At the HSE06+SOC level, half-Heusler PdScSb shows a Seebeck coefficient at zero doping and 300 K with 1/τ(E) ∝ DOS(E) of 633 μV/K, a Seebeck coefficient at zero doping and 600 K with 1/τ(E) ∝ DOS(E) of 328 μV/K and a Seebeck coefficient at zero doping and 900 K with 1/τ(E) ∝ DOS(E) of 229 μV/K.
At the HSE06+SOC level, TaAs2 [C2/m] shows a Seebeck coefficient at zero doping and 300 K with 1/τ(E) ∝ DOS(E) of -52 μV/K, a Seebeck coefficient at zero doping and 600 K with 1/τ(E) ∝ DOS(E) of -56 μV/K and a Seebeck coefficient at zero doping and 900 K with 1/τ(E) ∝ DOS(E) of -49 μV/K.
According to r2SCAN+SOC, BeCd₃Te₄ [I4̄2m, no. 121] has a Seebeck coefficient at zero doping and 900 K with 1/τ(E) ∝ DOS(E) of -812 μV/K.
According to HSE06+SOC, CdCu₂GeTe₃Se [Cm, no. 8] has a Seebeck coefficient at zero doping and 300 K with 1/τ(E) ∝ DOS(E) of -579 μV/K, a Seebeck coefficient at zero doping and 600 K with 1/τ(E) ∝ DOS(E) of -369 μV/K and a Seebeck coefficient at zero doping and 900 K with 1/τ(E) ∝ DOS(E) of -268 μV/K.
According to HSE06+SOC, AlInSb₂ [R3m, no. 160] has a Seebeck coefficient at zero doping and 600 K with 1/τ(E) ∝ DOS(E) of -542 μV/K and a Seebeck coefficient at zero doping and 900 K with 1/τ(E) ∝ DOS(E) of -302 μV/K.
According to r2SCAN+SOC, Y₃PO₃ [C2/m, no. 12] has a Seebeck coefficient at zero doping and 900 K with 1/τ(E) ∝ DOS(E) of 975 μV/K.
According to r2SCAN+SOC, K2AgVS4 [Fddd] has a Seebeck coefficient at zero doping and 900 K with 1/τ(E) ∝ DOS(E) of 818 μV/K.
At the r2SCAN+SOC level, luzonite-type AlGa₃As₄ shows a Seebeck coefficient at zero doping and 600 K with 1/τ(E) ∝ DOS(E) of -967 μV/K and a Seebeck coefficient at zero doping and 900 K with 1/τ(E) ∝ DOS(E) of -632 μV/K.
According to HSE06+SOC, W₃Se₂S₄ [P3m1, no. 156] has a Seebeck coefficient at zero doping and 600 K with 1/τ(E) ∝ DOS(E) of 233 μV/K and a Seebeck coefficient at zero doping and 900 K with 1/τ(E) ∝ DOS(E) of 168 μV/K.
According to HSE06+SOC, Sn₂CaS₃ [I4/mmm, no. 139] has a Seebeck coefficient at zero doping and 300 K with 1/τ(E) ∝ DOS(E) of 600 μV/K, a Seebeck coefficient at zero doping and 600 K with 1/τ(E) ∝ DOS(E) of 256 μV/K and a Seebeck coefficient at zero doping and 900 K with 1/τ(E) ∝ DOS(E) of 152 μV/K.
At the HSE06+SOC level, ZnSrPF [P4/nmm, no. 129] shows a Seebeck coefficient at zero doping and 900 K with 1/τ(E) ∝ DOS(E) of -877 μV/K.
At the r2SCAN+SOC level, GaBiO₂S [P4mm, no. 99] shows a Seebeck coefficient at zero doping and 900 K with 1/τ(E) ∝ DOS(E) of -952 μV/K.